First-principles data

La8Co2Ir (C2/m) by DFT (r2SCAN) → energy above the hull (EAH) 82 meV/atom, crystal binding energy relative to isolated atoms 4.51 eV per atom, Fermi-level density of states 0.94 per eV per atom, band value of the electronic specific heat coefficient 24.3 mJ/(mol K²), mass per unit volume 6.81 g/cc, E_form (SOC) -0.142 eV per atom
CrCo3 (Pm-3m) by PBEsol+DMFT → linear specific heat coefficient γ 19.804 mJ/(mol K²)
K2NaAlF6 (Fm-3m) by DFT (r2SCAN) → isochoric molar heat capacity at 50 K 48 J/(mol K), isochoric molar heat capacity at 100 K 111 J/(mol K), isochoric molar heat capacity at 200 K 180 J/(mol K), isochoric molar heat capacity at 298 K 211 J/(mol K), isochoric molar heat capacity at 600 K 238 J/(mol K), isochoric molar heat capacity at 1000 K 245 J/(mol K)
ordered Hf₁.₅Ti₀.₅Cu (Amm2, orthorhombic) by PBEsol+DMFT → linear specific heat coefficient γ 3.522 mJ/(mol K²)